First-principles data

r2SCAN meta-GGA gives LaCe2PbSn6 in Cmmm a volume per atom of 28 Å^3/atom.
PET-OMat-S (machine-learned potential) gives La8Cu2Ag in C2/m (-0.8% biaxial strain in the (010) plane) a volume per atom of 31 Å^3/atom.